DFT results

| crystal | space group | functional | paramagnetic Curie–Weiss temperature [K] |
|---|---|---|---|
| calcium iron nitride (Ca₃Fe₂N₄) | Imm2 | r2SCAN | -915 |
| sodium chromium titanium selenide (Na₂Cr₂TiSe₆) | C2/m | r2SCAN | 98 |